Computed values

compound	symmetry	case	functional	remark	result
hexagonal MgNiSc	P-62m, hexagonal	-	r²SCAN+rVV10	-	N(E) within ~0.2 eV of EF 0.818 states/eV per atom
cubic PtYb	Pm-3m, cubic	biaxially strained by -1.2% in the (111) plane	WC	doubtful: the average over energy may be far from the value at the Fermi level itself, and can even change the other way	N(E) within ~0.2 eV of EF 9.587 states/eV per atom
PdSb2	Pnnm	-	DFT-r2SCAN	-	N(E) within ~0.2 eV of EF 0.399 states/eV per atom; orientationally averaged unscreened plasma frequency 4.362 eV; ρ0λ averaged over transport directions 17.99 10⁻¹⁶ Ω m²
cubic Cu4AgLa	F-43m, cubic	-	DFT (LDA)	-	N(E) within ~0.2 eV of EF 0.478 states/eV per atom
monoclinic NiV2HfSi4	Pm, monoclinic	-	DFT-r2SCAN	-	N(E) within ~0.2 eV of EF 0.567 states/eV per atom
Pd2NiSi2	P3m1	-	OFR2	-	N(E) within ~0.2 eV of EF 0.663 states/eV per atom
tetragonal AlGaMg	I4mm, tetragonal	-	DFT-PBEsol	-	N(E) within ~0.2 eV of EF 0.389 states/eV per atom; average Fermi velocity 11.39 10⁵ m/s; Hill shear modulus 14.68 GPa; aggregate Young's modulus Y (VRH) 40.53 GPa; second-order elastic constant C11 73.40 GPa; second-order elastic constant C12 42.74 GPa
trigonal SnZrHfTe6	P3m1, trigonal	-	BEEF-vdW	-	N(E) within ~0.2 eV of EF 0.289 states/eV per atom
cubic YLa3O	Pm-3m, cubic	-	DFT-HSE06	doubtful	N(E) within ~0.2 eV of EF 0.734 states/eV per atom
tetragonal AuBa2	I4/mmm, tetragonal	-	HISS	-	N(E) within ~0.2 eV of EF 0.793 states/eV per atom; average Fermi velocity 4.753 10⁵ m/s
tetragonal Cu5MnAs	P4/mmm, tetragonal	-	MGGAC	-	N(E) within ~0.2 eV of EF 0.447 states/eV per atom; spin polarization near the Fermi level -15.99 %; maximum site-projected spin moment 4.058 μB
tetragonal CuMg4O5	I4/m, tetragonal	-	DFT-r2SCAN	-	N(E) within ~0.2 eV of EF 0.284 states/eV per atom; spin polarization near the Fermi level -99.99 %; maximum site-projected spin moment 0.633 μB
orthorhombic IrSi (010) surface	-	t_film = 6.5 Å	DFT-PBEsol	-	N(E) within ~0.2 eV of EF 0.472 states/eV per atom
B27 TiSi	-	biaxially strained by +1.6% in the (100) plane	DFT-PBEsol	-	N(E) within ~0.2 eV of EF 0.308 states/eV per atom; strain-induced change in total energy 6.817 meV per atom; average in-plane stress (σxx + σyy)/2 (tensile > 0) 4.568 GPa
V3Ir5	Amm2	-	optB86b-vdW	-	N(E) within ~0.2 eV of EF 0.819 states/eV per atom
tetragonal Au4Mo	I4/m, tetragonal	-	DFT-r2SCAN	-	N(E) within ~0.2 eV of EF 1.016 states/eV per atom